{"compound": "monoclinic Sr2Sn2SeS3", "space_group": "Cm", "method": "DFT-HSE06", "volume of the unit cell [Å³]": 440.7, "number of formula units Z": 2, "volume per atom [Å³]": 27.55}
{"compound": "orthorhombic Ta2Nb5B4C4", "space_group": "Immm", "method": "DFT-r2SCAN", "unit cell volume [Å³]": 326.7, "number of formula units Z": 2, "volume per atom [Å³]": 10.89}
{"compound": "monoclinic Sr2PtSn3", "space_group": "Cm", "method": "DFT-r2SCAN", "unit-cell volume [Å³]": 329.4, "number of atoms in the cell": 12}
{"compound": "Ti7Rh", "space_group": "Immm", "method": "MACE-MPA-0 (machine-learned potential)", "cell volume V (16 atoms) [Å³]": 263.3, "volume per atom [Å³]": 16.45}
{"compound": "monoclinic Cu2TiO4", "space_group": "C2/c", "method": "DFT-r2SCAN", "volume of the conventional unit cell [Å³]": 1242, "number of formula units Z": 16}
{"compound": "orthorhombic UNi4Si", "space_group": "Cmmm", "method": "DFT-r2SCAN", "unit cell volume (Z = 2) [Å³]": 159.8}
{"compound": "rhombohedral Ir3Co4", "space_group": "R3m", "method": "DFT-PBEsol", "cell volume V (hexagonal axes, 21 atoms) [Å³]": 257.7}
{"compound": "Co2PdNi2", "space_group": "R-3m", "method": "DFT-PBEsol", "unit cell volume (hexagonal axes) [Å³]": 171.0, "number of atoms in the cell": 15, "volume per atom [Å³]": 11.40}
{"compound": "orthorhombic TiGa2", "space_group": "Cmmm", "method": "DFT-r2SCAN", "unit-cell volume (12 atoms) [Å³]": 185.2}
{"compound": "tetragonal Ba3SrHf4O12", "space_group": "I4/mmm", "method": "DFT-r2SCAN", "volume of the conventional unit cell [Å³]": 576.4, "number of formula units Z": 2}
{"compound": "tetragonal KGaAl4O2N4", "space_group": "I-4m2", "method": "r²SCAN+rVV10", "unit cell volume (24 atoms) [Å³]": 273.1}
{"compound": "cubic Mo12Sn3Pb", "space_group": "Fm-3", "method": "DFT-r2SCAN", "volume of the unit cell [Å³]": 1070, "number of formula units Z": 4, "volume per atom [Å³]": 16.71}
{"compound": "tetragonal ThAu2Si2", "space_group": "I4/mmm", "method": "PET-OMat-S (machine-learned potential)", "unit cell volume (Z = 2) [Å³]": 193.3, "volume per atom [Å³]": 19.33}
{"compound": "tetragonal Re2MoO9", "space_group": "P4/mmm", "method": "DFT-PBE", "unit cell volume (12 atoms) [Å³]": 164.7}
{"compound": "tetragonal CrPaGe2O8", "space_group": "I-4m2", "method": "r²SCAN+U", "conventional cell volume (Z = 2) [Å³]": 291.1, "volume per atom [Å³]": 12.13}
{"compound": "tetragonal Cs2CaH2F2", "space_group": "I4/mmm", "method": "r²SCAN+rVV10", "conventional cell volume [Å³]": 308.7, "number of atoms in the cell": 14}